DFT results

| Formula | Space group | Case | Theory | Remark | Result | experiment |
|---|---|---|---|---|---|---|
| fcc Y | #225 | - | DFT-r2SCAN | - | D_calc 4.45 g/cm^3; cohesive energy 4.03 eV atom⁻¹; total density of states (TDOS) at E_F 1.645 per eV per atom | Y (P63/mmc): cohesive energy 423 kJ/mol (enthalpy of atomization); Y (hcp, P63/mmc): density 4.47 g/cm³ (293 K) |
| monoclinic gallium boride Ga2B | #12 | - | DFT-r2SCAN | - | D_calc 5.24 g/cm^3; energy relative to the most stable decomposition products 113 meV per atom; cohesive energy 3.84 eV atom⁻¹; total density of states (TDOS) at E_F 0.21 per eV per atom | - |
| monoclinic nickel iron chloride NiFe2Cl6 | #10 | - | r²SCAN+U+rVV10 | - | D_calc 3.03 g/cm^3; energy relative to the most stable decomposition products 180 meV per atom | - |
| rhombohedral Sr2NBr | #160 | - | DFT-r2SCAN | - | D_calc 4.542 g/cm^3; mean NN distance 2.783 Å; lattice constant a 3.906 Å; c 22.34 Å; mean distance between the strontium site and the 3 closest atoms 2.628 Å | - |
| orthorhombic cesium gold chloride Cs3Au2Cl | #71 | - | DFT-HSE06 | - | D_calc 4.711 g/cm^3; mean NN distance 3.594 Å; lattice constant a 5.132 Å; b-axis lattice constant 7.302 Å; c 15.58 Å; mean distance between the chlorine site and the 6 closest atoms 3.572 Å | - |
| Zr8C4O3 | C2/m | - | DFT-PBEsol | - | D_calc 6.98 g/cm^3; energy relative to the most stable decomposition products 44 meV per atom; total density of states (TDOS) at E_F 0.34 per eV per atom | - |
| orthorhombic intermetallic NiAu5 | #65 | - | DFT-r2SCAN | - | D_calc 17.6 g/cm^3 | - |
| a-Zn–W–Ge–O (24 at.% Zn, 7.8 at.% W, 7 at.% Ge and 61.2 at.% O) | - | - | r²SCAN+rVV10 | a learned potential made the glass | material density 5.85 g/cm^3 | - |
| melt-quenched amorphous Al25.2Mg9.3Si6.1O59.3 | - | - | r²SCAN+rVV10 | a learned potential made the glass | material density 2.982 g/cm^3; Young's modulus of elasticity 133.146 GPa; mean cation coordination number 4.479; avg. bond length 1.833 Å; per-atom formation energy -3.133 eV atom⁻¹ | - |
| melt-quenched amorphous SbSeS (atomic ratio Sb:Se:S = 15:51:34) | - | - | r²SCAN+rVV10 | - | material density 3.965 g/cm^3; avg. bond length 2.394 Å | - |
| orthorhombic vanadium titanium oxide V2TiO5 | #63 | - | DFT-r2SCAN | - | D_calc 4.202 g/cm^3; mean NN distance 1.917 Å; lattice constant a 3.724 Å; b-axis lattice constant 9.958 Å; c 9.793 Å; mean distance between the vanadium site and the 6 closest atoms 2.012 Å | V2TiO5 (berdesinskiite, C2/c): density 4.536 g/cm³ (from X-ray cell) |
| hexagonal PbBeGeO4 | #173 | - | DFT-r2SCAN | - | D_calc 6.17 g/cm^3; energy relative to the most stable decomposition products 21 meV per atom; cohesive energy 5.13 eV atom⁻¹ | - |
| cubic titanium oxide TiO | #221 | no spin | r²SCAN+U | - | D_calc 4.73 g/cm^3; total density of states (TDOS) at E_F 0.936 per eV per atom | TiO (cubic NaCl type, Fm-3m): density 4.88 g/cm³ |
| tetragonal platinum selenide Pt2Se | #134 | no spin | r²SCAN+rVV10 | - | D_calc 13.37 g/cm^3; cohesive energy 4.94 eV atom⁻¹; total density of states (TDOS) at E_F 0.395 per eV per atom | - |
| K3V5O14 | P-1 | - | r²SCAN+rVV10 | - | D_calc 3.06 g/cm^3; energy relative to the most stable decomposition products 22 meV per atom; cohesive energy 5.61 eV atom⁻¹ | - |
| orthorhombic intermetallic Fe2Ni3Cu | #65 | - | DFT-r2SCAN | - | D_calc 8.74 g/cm^3; energy relative to the most stable decomposition products 74 meV per atom; cohesive energy 4.54 eV atom⁻¹; total density of states (TDOS) at E_F 0.99 per eV per atom | - |
| orthorhombic calcium lutetium zirconium nitride CaLu2ZrN4 | #42 | - | DFT-r2SCAN | - | D_calc 8.38 g/cm^3; energy relative to the most stable decomposition products 42 meV per atom; cohesive energy 6.32 eV atom⁻¹ | - |
| tetragonal intermetallic SrCu2Sn2 | #129 | - | DFT-r2SCAN | - | D_calc 6.80 g/cm^3 | - |
| hexagonal intermetallic Sc2WRe3 | #194 | - | DFT-r2SCAN | - | D_calc 13.20 g/cm^3; energy relative to the most stable decomposition products -11 meV per atom; cohesive energy 6.74 eV atom⁻¹; total density of states (TDOS) at E_F 0.51 per eV per atom | - |
| amorphous Ge47As8Se45 | - | - | r²SCAN+rVV10 | a learned potential made the glass | material density 4.79 g/cm^3 | - |
| ZnRh2O4 | Fd-3m | - | DFT-r2SCAN | - | D_calc 7.19 g/cm^3; energy relative to the most stable decomposition products -38 meV per atom; cohesive energy 4.51 eV atom⁻¹ | - |
| melt-quenched amorphous SbTeSe (atomic ratio Sb:Te:Se = 5:23:72) | - | - | r²SCAN+rVV10 | a learned potential made the glass | material density 4.82 g/cm^3 | - |
| hexagonal titanium chromium osmium boride TiCrOs6B16 | #187 | - | DFT-r2SCAN | - | D_calc 11.05 g/cm^3; energy relative to the most stable decomposition products 45 meV per atom; cohesive energy 6.80 eV atom⁻¹; total density of states (TDOS) at E_F 0.18 per eV per atom | - |
| rhombohedral CoIrGeSi3 | #160 | - | DFT-r2SCAN | - | D_calc 7.851 g/cm^3; mean NN distance 2.319 Å; lattice constant a 3.796 Å; c 20.75 Å; mean distance between the iridium site and the 8 closest atoms 2.535 Å | - |